First-principles data

According to PET-MAD-S 1.6 (machine-learned potential), monoclinic AuAgPd16 (C2/m) has a unit cell volume (36 atoms) of 548.0 Å³ and a volume per atom of 15.22 Å³.
At the r2SCAN level, hexagonal Zn3GdP3 (P63/mmc) shows a unit cell volume (Z = 2) of 272.7 Å³.
According to HSEsol, Al2Se3 (P21) has a unit cell volume of 488.2 Å³ and a number of atoms in the cell of 20.
At the PBEsol level, tetragonal NiCaBN (P4/nmm) shows a unit cell volume (Z = 2) of 91.90 Å³.
At the HSE06 level, monoclinic Fe2O3 (C2/c) shows a unit cell volume of 867.2 Å³ and a number of atoms in the cell of 80.
At the r2SCAN level, rhombohedral Ru7Ti5Sb3 (R3m) shows a unit cell volume (hexagonal axes, 45 atoms) of 710.5 Å³.
According to PBE, VPt2Ni (P21/m) has a unit cell volume (16 atoms) of 221.1 Å³.
At the r2SCAN level, orthorhombic MoCrSrO7 (Aem2) shows a unit cell volume of 676.0 Å³ and a number of formula units Z of 4.
According to SevenNet-0 (machine-learned potential), tetragonal Mo2ZrB2 (I4/mmm) has a unit cell volume of 130.3 Å³ and a number of atoms in the cell of 10.
At the MACE-MPA-0 (machine-learned potential) level, rhombohedral Mg5STe4 (R3m) shows a unit cell volume (hexagonal axes) of 959.2 Å³, a number of formula units Z of 3 and a volume per atom of 31.97 Å³.
At the r2SCAN level, rhombohedral Ni2LaSi (R-3m) shows a unit cell volume (hexagonal axes) of 207.9 Å³ and a number of atoms in the cell of 12.
At the r2SCAN level, tetragonal Mg14CuCaO16 (P4/mmm) shows a unit cell volume (32 atoms) of 308.2 Å³ and a volume per atom of 9.630 Å³.
According to PBE, Ta2Cr3Si (P63/mmc) has a unit cell volume (12 atoms) of 165.4 Å³.
At the SCAN level, L12 Ir3Ta (Pm-3m) shows a unit cell volume (Z = 1) of 57.12 Å³.
At the PET-OMat-S (machine-learned potential) level, high-temperature tetragonal NbPO5 shows a unit cell volume (14 atoms) of 178.0 Å³.
According to r²SCAN+rVV10, orthorhombic CaBi2O7B2 (Pnma) has a unit cell volume (48 atoms) of 600.5 Å³ and a volume per atom of 12.51 Å³.
According to LDA, orthorhombic GeSb2Se2Te2 (Imm2) has a unit cell volume of 391.2 Å³, a number of formula units Z of 2 and a volume per atom of 27.94 Å³.
At the HSE06 level, Ga3Al5O12 (C2/m) shows a unit cell volume (80 atoms) of 766.4 Å³.
At the PBEsol level, cubic NaK (Pm-3m) shows a unit cell volume (2 atoms) of 103.8 Å³.
According to PBEsol, B2 FeCo (Pm-3m) has a unit cell volume (Z = 1) of 21.94 Å³.
At the r²SCAN+U level, orthorhombic Mn3Li3Rb2O8 (P222) shows a unit cell volume (Z = 1) of 268.8 Å³.
According to PET-MAD-S 1.6 (machine-learned potential), trigonal Ga2InPAs2 (P3m1) has a unit cell volume of 142.6 Å³ and a number of atoms in the cell of 6.
At the PET-OMat-S (machine-learned potential) level, Au2CuSn (P4/mmm) shows a unit cell volume of 72.13 Å³ and a number of formula units Z of 1.
According to r2SCAN, quaternary Heusler SnNiCoMn has a unit cell volume of 220.1 Å³ and a number of atoms in the cell of 16.